Calculated properties

C$_{10}$H$_{22}$Cl$_{2}$CuN$_{2}$O$_{8}$S$_{2}$ [P$\bar{1}$, #2] was studied in r²SCAN+rVV10, where its number of 2p electrons per carbon atom in filled states equals 2.9, its occupied C 2p band center relative to the valence band maximum equals -5.96 eV, its number of 2p electrons per oxygen atom in filled states equals 4.7, its occupied O 2p band center relative to the valence band maximum equals -4.49 eV, its number of 3p electrons per sulfur atom in filled states equals 3.9 and its occupied S 3p band center relative to the valence band maximum equals -4.08 eV. Within DFT-r2SCAN, AgO [P42/mmc] is found to have a number of 4d electrons per silver atom in filled states of 9.4, a mean energy of the filled silver 4d states measured from the Fermi level of -4.07 eV, a number of 2p electrons per oxygen atom in filled states of 5.0 and a mean energy of the filled oxygen 2p states measured from the Fermi level of -4.23 eV.